DFT results

When WZnN$_{2}$ (P6$_{3}$/mmc) (temp. 600 K) is calculated with r2SCAN, the lattice thermal conductivity is 7.1 W/(m K), the isotopically pure lattice thermal conductivity is 7.2 W/(m K), the lattice thermal conductivity in 100 nm grains is 6.3 W/(m K), the lattice thermal diffusivity is 1.8 mm²/s, the isochoric heat capacity is 3.89 MJ/(m³ K) and the heat capacity weighted anharmonic linewidth percent of frequency is 3.2.